Calculations on electrons in the conduction band of VCdNaO4 [Cmcm] with r2SCAN+SOC yield a highest power factor normalised by the relaxation time at room temperature of 14 ×10¹⁰ W/(m K² s), a highest power factor normalised by the relaxation time at 600 K of 23 ×10¹⁰ W/(m K² s) and a highest power factor normalised by the relaxation time at 900 K of 22 ×10¹⁰ W/(m K² s).
With HSE06+SOC, we obtain for mobile holes (h⁺) in BeCu2SiSe4 [I-42m] a peak thermoelectric power factor per relaxation time at room temperature for a thermopower magnitude of 100 μV/K or more of 8.0 ×10¹⁰ W/(m K² s) and a peak thermoelectric power factor per relaxation time at 600 K for a thermopower magnitude of 100 μV/K or more of 31 ×10¹⁰ W/(m K² s).